Task: estimate the DFT (r2SCAN) result for RbAgS (space group P4/nmm, No. 129).
Answer: cell volume V 153.7 Å³, number of formula units Z 2 and volume per atom 25.61 Å³

Q: What does GFN1-xTB (tight binding) give for gallium arsenide (space group P63/mmc, No. 194)?
A: The conventional cell volume (4 atoms) is 79.19 Å³.

Q: What does r²SCAN+rVV10 give for hafnium carbodiimide (space group Pbcn, No. 60)?
A: The unit cell volume is 418.9 Å³, the number of atoms in the cell is 28 and the volume per atom is 14.96 Å³.

Task: estimate the DFT (PBEsol) result for Ca3PdAl3Ge2 (space group P-62m, No. 189).
Answer: unit cell volume (Z = 1) 179.6 Å³